DFT results

Crystal & Space group & Method & Result \\
\hline
SrPdAu & C2/m & DFT (r2SCAN) & ρ × λ (worst axis) 38.8 ×10⁻¹⁶ Ω m² \\
Na$_{6}$IrO$_{8}$ & P$\bar{1}$, No. 2 & DFT (r2SCAN) & ρ × λ (worst axis) 354 ×10⁻¹⁶ Ω m²; transport spin polarisation 100 % \\